First-principles data

Compound  Space group  System  Theory  Mean NN distance [Å]  Shortest W–neighbor distance in the first coordination shell [Å]  Longest center-to-vertex distance in the W coordination polyhedron [Å]
Ru₃WSi₄  R3  sheared by +1.5% between the [112̄0] and [11̄00] axes  r2SCAN meta-GGA  2.391  2.455  2.901